Cs₂AgMoF₆ (Fm-3m, No. 225) | r²SCAN+U | mass density: 5.28 g cm⁻³
Rb₂DyCuSe₃ (R-3m, No. 166) | PBEsol | mass density: 5.43 g cm⁻³
KIr₄B₄ (P4₂/n, No. 86) | r2SCAN | mass density: 12.19 g cm⁻³ | cohesive energy of the solid: 6.31 eV per atom | DOS at EF: 0.32 per eV per atom
PaB₂ (P6/mmm, No. 191), NSP calculation | r2SCAN | mass density: 11.69 g cm⁻³ | cohesive energy of the solid: 6.94 eV per atom | DOS at EF: 0.489 per eV per atom
iron tellurate (Fe₂TeO₆) (Cm, No. 8) | r²SCAN+rVV10 | mass density: 5.75 g cm⁻³ | decomposition energy ΔEd (compound minus competing phases): 54 meV atom⁻¹ | cohesive energy of the solid: 4.70 eV per atom
rubidium lead iodide (RbPbI₃) (Pnma, No. 62) | PBE | mass density: 4.85 g cm⁻³ | decomposition energy ΔEd (compound minus competing phases): -4 meV atom⁻¹ | cohesive energy of the solid: 2.55 eV per atom
AuBe (P213) | r2SCAN | mass density: 13.29 g cm⁻³ | cohesive energy of the solid: 3.74 eV per atom | DOS at EF: 0.268 per eV per atom
Tb6Ni7Ga5 (Cm) | PBE | mass density: 8.80 g cm⁻³ | decomposition energy ΔEd (compound minus competing phases): 20 meV atom⁻¹ | DOS at EF: 0.67 per eV per atom